W3TeO12 (Cm) (at 5 GPa) was studied in HSE06@PBE, where its calculated VBM–CBM gap equals 2.93 eV.
Within HSE06@PBE, BeZnSeTe (R3m, rhombohedral) (+3% uniaxial strain along [0001], other dimensions held) is found to have a calculated VBM–CBM gap of 2.18 eV.
NaN3 (P6_3/mmc, hexagonal) was studied in r2SCAN+rVV10, where its calculated VBM–CBM gap equals 4.38 eV.
Pb3(AsO4)2 (R-3m) was studied in HSE, where its calculated VBM–CBM gap equals 4.32 eV.
Within HSE, Hf3SnO8 (P2, monoclinic) is found to have a calculated VBM–CBM gap of 5.52 eV.
SbBrF2 (Ama2, orthorhombic) was studied in r2SCAN+rVV10, where its calculated VBM–CBM gap equals 3.54 eV.
Within r²SCAN, LiWSiN3 (P63mc) is found to have a calculated VBM–CBM gap of 1.02 eV.
Within GGA-PBEsol, 3R-CuAlO2 (-1% biaxial strain in the (0001) plane) is found to have a calculated VBM–CBM gap of 1.94 eV.
Cs2Au3As2 (P-3m1) was studied in r2SCAN+rVV10, where its calculated VBM–CBM gap equals 0.84 eV.
cubic Li3Sb was studied in LDA, where its calculated VBM–CBM gap equals 0.73 eV. As measured, Li3Sb (Fm-3m) has a band gap of 1.25 eV (β).
AgCuI2 (Pccm) was studied in HSE, where its calculated VBM–CBM gap equals 2.51 eV.
tetragonal AgGaS2 was studied in HSE, where its calculated VBM–CBM gap equals 2.28 eV. Measurements on it find a band gap of 2.67 eV.
Within GW (G₀W₀@PBE), cubic diamond (C) (+0.8% uniaxial strain along [001]) is found to have a calculated VBM–CBM gap of 5.37 eV. In the lab, unstrained C (diamond, Fd-3m) shows a band gap of 5.5 eV (300 K).
WMoO6 (R3) was studied in GW (G₀W₀@r2SCAN), where its calculated VBM–CBM gap equals 3.81 eV.
Within r²SCAN, LiCa10La (P4/mmm) is found to have a calculated VBM–CBM gap of 0.00 eV.
L11 PtCu (R-3m, rhombohedral) was studied in AM05, where its calculated VBM–CBM gap equals 0.00 eV.